Computed values

formula, space group, case, method, result
trigonal In2 Se1, "P-3m1, trigonal", "substitutional Pb on the In site (PbIn), 1 in 18", OFR2, N(E) within ~0.4 eV of EF 0.299 states/eV per atom
monoclinic Al1 Ga1 Zn2, "C2/m, monoclinic", at 4 GPa, r2SCAN, lowest optical phonon frequency at Γ (imaginary shown as negative) 78.81 cm-1